DFT results

## P₂O₅ [No. 15]
r2SCAN meta-GGA results
magnetic moment per atom: 0.00 μB per atom

## AlRu₃Ti₂ [No. 123]
r2SCAN meta-GGA results
NN Ti–Ru separation: 2.61 angstrom
NN Ru–Al separation: 2.62 angstrom

## Ir₃NiMg₂Ge₄ [No. 115]
r2SCAN meta-GGA results
remark: metallic, and in good metals electrons carry most of the heat
Pugh's ratio B/G: 4.16
compressional wave velocity: 4.44 km/s
transverse wave speed c_T: 1.90 km/s
mean sound velocity v_m: 2.14 km/s
characteristic Debye temperature Θ: 251 K
minimum lattice thermal conductivity: 0.71 W/m-K

## tetragonal V₅Si₃, at 600 kelvin
r2SCAN meta-GGA results
median mean free path of heat-carrying phonons: 18 nm
median group velocity of heat-carrying phonons: 4.2 km/s
κ-weighted median phonon relaxation time: 4.2 ps